Simulation summary

DFT (r2SCAN) predicts that the sodium lutetium titanium oxide Na3Lu4Ti2O8 (R-3m) has a total magnetization per formula unit of 0.00 μ_B. r2SCAN+D4 predicts that NbV (Fd-3m) has a total magnetization per formula unit of 0.00 μ_B. r2SCAN+D4 gives Sb2Te (Cmcm) a total magnetization per formula unit of 0.00 μ_B. DFT (r2SCAN) gives intermetallic Ba6PtAg (P-31c) a total magnetization per formula unit of 0.5 μ_B.